In₆Hf₁₀N (P-31m, No. 162)
functional: DFT-PBEsol
enthalpy of formation: -0.40 eV atom⁻¹

Nb₂Sn₃CdO₉ (Cm, No. 8)
functional: DFT-r2SCAN
enthalpy of formation: -2.04 eV atom⁻¹